r2SCAN run on orthorhombic RaSrPb2O6 [Pmc21] finished: NN Pb–O separation = 2.15 Å, NN Sr–O separation = 2.56 Å, NN Ra–O separation = 2.71 Å
r2SCAN run on tetragonal Ni9Zn2Sn [P4/mmm] finished: bare plasma frequency ωpl = 3.91 eV, root mean square (RMS) electron velocity on the Fermi surface = 3.19 ×10⁵ m/s, ρλ = 12.7 ×10⁻¹⁶ Ω m², lowest plasma frequency ωp = 3.36 eV, highest plasma frequency ωp in any direction = 4.16 eV, ρ0λ along the best axis = 11.0 ×10⁻¹⁶ Ω m²
PBEsol run on rhombohedral double perovskite Ba2BiSbO6 finished: lowest zone-centre optic mode frequency (negative when imaginary) = 19.86 1/cm
HSE03 run on Zr2ZnIn, thin film exposing the (100) face, thickness ≈ 11 Å, indexed as {110} in the underlying tetragonal cell finished: D(E) averaged from about 0.2 eV below to about 0.2 eV above EF = 0.837 states/eV per atom
r²SCAN+rVV10 run on monoclinic Ta2PdSe2S4 [C2/m] finished: density of states at the Fermi energy = 0.15 per eV per atom
r²SCAN+rVV10 run on orthorhombic BaPdGe2 [Cmcm] finished: modulus of rigidity = 31 GPa, Young's modulus of elasticity = 82 GPa
HSE06 run on orthorhombic ordered Ta0.5Nb0.5O2 [Cmmm] finished: calculated bandgap = 0.0 eV
r2SCAN run on trigonal V10Ge7 [P-31m], neutral antisite vanadium on the germanium sublattice (6-fold site), V-rich environment, 34 atoms per supercell finished: ΔEf = 0.6 eV
Boltzmann equation in r²SCAN run on In2Si2O7 [P21/c] finished: proportion of κL due to wave-like phonon tunnelling at 300 K (Boltzmann equation, r2SCAN) = 4.26 %, κph anisotropy (most conductive over least conductive direction) at T = 300 K in r2SCAN = 1.33, r2SCAN phonon thermal conductivity κph in the direction of poorest heat conduction at 300 K = 6.08 W/m·K, mean phonon Γ/ω (r2SCAN, 300 K) = 1.6 %, BTE-calculated mean phonon thermal conductivity κph at 300 K using the r²SCAN functional = 6.82 W/m·K
r2SCAN run on triclinic ordered Hf0.25Zr0.75O2 [P-1] finished: elastic tensor component C24 = -0.6 GPa, elastic tensor component C25 = -2.4 GPa, elastic tensor component C26 = -8.9 GPa, elastic tensor component C34 = -1.4 GPa, elastic tensor component C35 = -0.1 GPa, elastic tensor component C36 = 6.6 GPa
r²SCAN+rVV10 run on tetragonal LaCuOS(001) on orthorhombic Sb2S3(101), lattice match 2 finished: work of separation = 0.746 J/m2, shortest nearest-neighbor distance across the interface = 2.18 Å, interfacial dipole = -0.0299 eV
r²SCAN+rVV10 run on Ca2YSe3 [P-3m1] finished: elastic tensor component C11 = 117 GPa, elastic tensor component C12 = 30.9 GPa, elastic tensor component C13 = 43.1 GPa, elastic tensor component C33 = 106 GPa, elastic tensor component C44 = 54.9 GPa, elastic tensor component C14 = 18.4 GPa
HSE06 run on trigonal Mg2In2Te5 [P-3m1] finished: calculated Eg^dir = 1.15 eV
r²SCAN with HSE06 band edges run on TaAl3 on β-Ga2O3(100) (remark: this method failed its lab check) finished: Ec − EF at the interface = -0.12 eV, EF − Ev at the interface = 4.30 eV
r²SCAN+D3(BJ) run on K2TeI6 [R-3] finished: elastic stiffness coefficient c33 = 17.25 GPa, elastic stiffness coefficient c44 = 5.23 GPa, Poisson's ratio νH in the Hill approximation = 0.362
r2SCAN run on orthorhombic NbMoSi [Pnma] finished: avg. Im ε_inter for λ from 800 to 2500 nm = 42